Computed values

Q: What does r2SCAN give for the (101) tetragonal Ni3Sc4Zn surface in P4/mmm (terminated by NiZn over 2 Sc)?
A: The WF is 3.67 eV.

Task: estimate the r2SCAN+rVV10 result for 237Np Mössbauer spectroscopy of rhombohedral I6K2Np in R-3.
Answer: Np Mössbauer isomer shift with respect to NpAl2 1 mm/s

Q: What does r2SCAN+U give for triclinic Li9O16Si2V5 in P-1?
A: The bulk elastic modulus is 129 GPa.

Task: estimate the HSE06 result for monoclinic CoGa2InO6 in C2/c.
Answer: ion-clamped dielectric constant 4.42, n 2.10, birefringence Δn 0.243, electronic zero-frequency reflectivity R(0) 0.126 and electronic polarizability αe 14.7 Å³ per formula unit

Task: estimate the r2SCAN result for orthorhombic Au3PtSc4 in Pmmm.
Answer: lightness (L*) 67, color coordinate a* 15, color parameter b* 20 and CIELAB chroma C* 25

Q: What does r2SCAN+rVV10 give for Ba2IrGe in R3m?
A: The bulk elastic modulus is 22 GPa.

Task: estimate the r2SCAN result for triclinic AsBaF5 in P-1.
Answer: electron polaron coupling constant α 11.4, hole–LO-phonon Fröhlich coupling αh 19.7 and average longitudinal optical (LO) phonon energy 38 meV

Task: estimate the r2SCAN result for orthorhombic Ga6InMg5 in Immm (remark: metallic, and in good metals electrons carry most of the heat).
Answer: Pugh's ductility index (B/G) 2.63, longitudinal sound velocity 4.13 km/s, transverse sound velocity 2.07 km/s, average sound velocity 2.32 km/s, Debye characteristic temperature 259 K and minimum lattice thermal conductivity 0.65 W/(m·K)